Task: estimate the r2SCAN+U result for CaMn2O4 (space group Cmcm).
Answer: magnetic moment per formula unit 0.00 μB